CdZnTe$_2$ (cadmium zinc telluride) in I$\bar{4}$2d, 300 K / r2SCAN+rVV10 / median phonon mean free path for heat conduction 170 nm / median group velocity v$_g$ of the heat carriers 1.8 km/s / thermal-conductivity-weighted median phonon lifetime 82 ps
Ba$_3$LaInS$_6$ (barium lanthanum indium sulfide) in R$\bar{3}$c, 300 K / r2SCAN+rVV10 / median phonon mean free path for heat conduction 34 nm / median group velocity v$_g$ of the heat carriers 2.3 km/s / thermal-conductivity-weighted median phonon lifetime 13 ps
Mg2MnSbO6 in P1, at 300 K / r2SCAN+U / median phonon mean free path for heat conduction 57 nm / median group velocity v$_g$ of the heat carriers 4.1 km/s / thermal-conductivity-weighted median phonon lifetime 12 ps
Ti$_2$Ni$_2$GeSb in I$\bar{4}$2d, 300 K / r2SCAN meta-GGA / median phonon mean free path for heat conduction 57 nm / median group velocity v$_g$ of the heat carriers 3.1 km/s / thermal-conductivity-weighted median phonon lifetime 14 ps